Calculated properties

DFT (r2SCAN) gives cubic TaOs$_3$ in Pm-3m a magnetic moment per formula unit of 0.00 μB. PBE+U gives tetragonal SrNbNi$_4$O$_8$ in P4/m (remark: another spin order may be lower) a magnetic moment of 5.25 μB per formula unit. DFT (r2SCAN) predicts that orthorhombic Ca$_2$MnB$_{10}$ in Pbam has a magnetic moment of 0.00 μB per formula unit. DFT (r2SCAN) gives ReSeTe in P-6m2 (remark: another spin order may be lower) a magnetic moment per formula unit of 0.75 μB. DFT (r2SCAN) predicts that monoclinic Zr$_{13}$N$_{15}$ in C2/m has a total magnetic moment of 0.00 μB per formula unit. DFT (r2SCAN) predicts that Lu2Co12P7 in P-6 has a magnetic moment per formula unit of 6.34 μB. SCAN+rVV10 predicts that tetragonal Cs$_3$FeSe$_4$ in I4/mmm (remark: not the ground state) has a magnetic moment of 4.99 μB per formula unit. r2SCAN+rVV10 predicts that monoclinic VO(AsO$_4$) in C2/c has a magnetic moment of 0.00 μB/formula unit. DFT (r2SCAN) predicts that tetragonal LaTiPt$_6$ in P4/mmm has a total magnetic moment of 0.00 μB per formula unit. DFT (PBE) gives MoFe in Cmme (remark: another spin order may be lower) a magnetic moment per formula unit of 2.21 μB. r2SCAN+U+rVV10 predicts that monoclinic K$_3$Ni$_4$Cr$_2$F$_{18}$ in C2 (remark: the magnetic order is undecided) has a magnetic moment per formula unit of 9.00 μB. BLYP predicts that L10 FePt has a total magnetic moment of 3.31 μB/formula unit. r2SCAN+rVV10 predicts that rhombohedral LiCeTeSe in R3m has a total spin moment per formula unit of 0.00 μB. DFT (r2SCAN) gives hexagonal CaNi$_2$Zn$_3$ in P6/mmm a total magnetic moment of 0.00 μB/formula unit. DFT (r2SCAN) gives monoclinic Hf$_2$Ti$_3$Ge$_4$ in P2$_1$/c a magnetic moment of 0.00 μB per formula unit. optB86b-vdW predicts that beta-GaSe in P6$_3$/mmc has a net moment per formula unit of 0.00 μB.